Simulation summary

With vdW-DF-cx, we obtain for SrCaMg4O6 (C2) a theoretical energy gap of 3.91 eV.
With LDA (VWN), we obtain for GeAs2Te4 (R-3m) ((0001)-plane biaxial strain: +1%) a theoretical energy gap of 0.17 eV.
With DFT-r2SCAN, we obtain for CuGa2AsS2 (I-4m2) (+2% axial strain along [100] at fixed cross-section) a theoretical energy gap of 0.25 eV.
With HSE06+D3(BJ), we obtain for Hf2S3Se (R3m) a theoretical energy gap of 0.91 eV.
Calculations on CuMgGe2O6 (C2/c) with DFT-HSE06 yield a theoretical energy gap of 3.72 eV.
With r2SCAN+rVV10, we obtain for RuAs (ruthenium arsenide) (Pnma) a theoretical energy gap of 0.00 eV.
Calculations on CaZnTeS (P3m1) with DFT-HSE06 yield a theoretical energy gap of 2.50 eV.
With MS2, we obtain for Ag2CdSiSe3Te (Cm) (+3% biaxial strain in the (100) plane, other dimensions held) a theoretical energy gap of 0.46 eV.
Calculations on La8AuAs3Te4 (R-3m) with r2SCAN+rVV10 yield a theoretical energy gap of 0.00 eV.
With DFT-HSE06, we obtain for Au(SeH)Se (C2/m) a theoretical energy gap of 0.29 eV.
Calculations on NOF3 (trifluoramine oxide) (R3m) with HSE06+D3 yield a theoretical energy gap of 8.33 eV.
Calculations on Ag2SnTe2S (Cmc21) with DFT-HSE06 yield a theoretical energy gap of 0.59 eV.
Calculations on CrZn3Se4 (P-43m) (ferromagnetically ordered) with r2SCAN-L yield a theoretical energy gap of 0.00 eV.
Calculations on double perovskite MgLa2GeO6 (uniaxial strain ∥ [11-20]: +3%) with HSE12+SOC yield a theoretical energy gap of 6.35 eV.
With r2SCAN+U+rVV10, we obtain for Rb2TlTiI6 (P-1) a theoretical energy gap of 1.71 eV.
With DFT-HSE06, we obtain for InAl2P3 (Cc) a theoretical energy gap of 2.32 eV.
With HSEsol, we obtain for Ag2SiTeSe2 (Imm2) a theoretical energy gap of 0.91 eV.
Calculations on Cu5NiS4 (Pmmn) with DFT-r2SCAN yield a theoretical energy gap of 0.00 eV.
Calculations on BaPr2In2O7 (P42/mnm) with DFT-HSE06 (remark: 4f levels left out) yield a theoretical energy gap of 4.03 eV.
Calculations on PbHg2S3 (Cc) (fixed CdHg2S3 cell) with DFT-HSE06 yield a theoretical energy gap of 2.08 eV.
Calculations on MoAl4C3 (R-3m) with DFT-r2SCAN yield a theoretical energy gap of 0.00 eV.
With DFT-r2SCAN, we obtain for Na3Tl2InO6 (C2/m) a theoretical energy gap of 1.40 eV.